Computed values

B19 IrW, (110) face, 10.5 Å thick film
functional: r²SCAN
density of states within about 0.2 eV of the Fermi level: 0.764 states/eV per atom

orthorhombic HfO2 (Pca21), lanthanum atom occupying a hafnium lattice site (La_Hf), at the allowed chemical potentials that minimize its formation energy
functional: r²SCAN with HSE06 band edges
formation energy with Fermi level at valence band top (charge +1): 2.96 eV
formation energy with Fermi level at valence band top (charge 0): 2.97 eV
formation energy with Fermi level at valence band top (charge -1): 3.79 eV

tetragonal Ir4La2Si3Ti (P-4m2), (112) face
functional: r²SCAN
work function: 3.9 eV

rhombohedral B6CaO18Sr6Zr (R-3), holmium atom occupying a calcium lattice site (Ho_Ca), at the allowed chemical potentials that minimize its formation energy
functional: r²SCAN with HSE06 band edges
remark: further charges may be stable
formation energy with Fermi level at valence band top (charge +1): -3.79 eV
formation energy with Fermi level at valence band top (charge 0): 0.78 eV

tetragonal In4Pd5Sc (P4/mmm)
functional: r²SCAN
interband ε2 (0.5 eV): 65
interband ε2 (0.75 eV): 30
interband ε2 (1 eV): 17
interband ε2 (1.25 eV): 12
interband ε2 (1.5 eV): 11
interband ε2 (2 eV): 10

rhombohedral CuGaPd2Sc4 (R-3m)
functional: r²SCAN
reflectance (450 nm): 30 %
reflectance (550 nm): 35 %
reflectance (633 nm): 44 %
reflectance (650 nm): 44 %

Mn2GaAl (Pmmm)
functional: r²SCAN
rms displacement along one axis at 0 K (Mn): 0.042 Å
rms displacement along one axis at 0 K (Ga): 0.040 Å
rms displacement along one axis at 0 K (Al): 0.049 Å

tetragonal BaFSbZn (P4/nmm)
functional: r²SCAN + SOC
remark: The undoped crystal's own electrons and holes change the coefficient by 10 μV/K or more up to 10²⁰ per cm³ at 300 K, up to 10²⁰ at 600 K and up to 10²¹ at 900 K, and the second set's often at heavier doping and lower temperature too. Those values, of which some even have their sign reversed, hang on the overlap, and on giving electrons and holes the same relaxation time. r2SCAN can close a real gap
undoped Seebeck coefficient (a, 300 K): -7 μV/K
undoped Seebeck coefficient (a, 600 K): 0 μV/K
undoped Seebeck coefficient (a, 900 K): 4 μV/K

tetragonal AgGaMg2Te4 (I-42m), (001) face, terminated by a half layer of Mg, with 2 Te beneath
functional: r²SCAN+rVV10
surface energy: 0.5 J/m2

NbMn4Ru (F-43m)
functional: r²SCAN
mean Bader basin volume (Nb): 14.2 Å³
mean Bader basin volume (Mn): 11.9 Å³
mean Bader basin volume (Ru): 18.3 Å³

cubic NiO3Sr (Pm-3m)
functional: r²SCAN
Curie temperature: 683 K
mean field temperature: 933 K
Curie Weiss temperature: 933 K
magnon bandwidth: 1300 meV

monoclinic Al5LiTe8 (C2)
functional: r²SCAN+rVV10
bulk modulus: 32 GPa

tetragonal Sn2Ta (I4/mcm)
functional: PET-OMat-S (machine-learned potential)
bulk modulus: 89 GPa

tetragonal MgSnTe4Tl2 (I-42m)
functional: derived from AMSET without the carriers' screening of phonons (r²SCAN's bands fitted to HSE06's, with spin-orbit coupling), and from the phonons' Boltzmann equation (r²SCAN+rVV10)
peak figure of merit with holes at 600 K for the lattice scaled from 300 K: 0.721

monoclinic Cu5GeNa10O20Ti4 (C2/m)
functional: r²SCAN+U
calculated band gap with spin-orbit coupling: 1.64 eV

LaOs2B2 (Fddd)
functional: r²SCAN
net moment: 0.0 μB/atom

monoclinic CoO6Si2Zn (C2/c)
functional: HSE06, on the structure from r²SCAN+U, of the electrons alone, at long wavelengths
birefringence: 0.048
refractive index: 1.736

tetragonal BiFeO3
functional: r²SCAN+U
distance to the next valence band of its spin: 0.00 eV

fluorite-type AuGa2
functional: r²SCAN
rms displacement along one axis at 298 K (Au): 0.119 Å
rms displacement along one axis at 298 K (Ga): 0.119 Å

orthorhombic B3CoMo3 (Cmcm), (001) face, terminated by a half layer of Co, with MoB beneath
functional: r²SCAN
work function: 4.6 eV

monoclinic BaGe2Ir2 (P21/c)
functional: r²SCAN
field gradient Vzz (Ba): 8.89 ×10²¹ V/m²
field gradient's asymmetry (Ba): 0.88
quadrupole coupling size (Ba): 50.7 MHz
highest NQR line (Ba): 28.4 MHz

monoclinic Ag3Cl2F6Re (C2/m)
functional: r²SCAN
quadrupole coupling size (Cl): 16.9 MHz
highest NQR line (Cl): 9.59 MHz

ZrAuB (Cmcm)
functional: r²SCAN
resistivity times mean free path along worst axis: 54.1 ×10⁻¹⁶ Ω m²

triclinic C13H9ClCu2N4 (P-1)
functional: r²SCAN+rVV10
hole density of states mass: 13 m_e
effective density of valence states at 300 K: 1.2e+21 per cm³
distance to the next valence band: 0.00 eV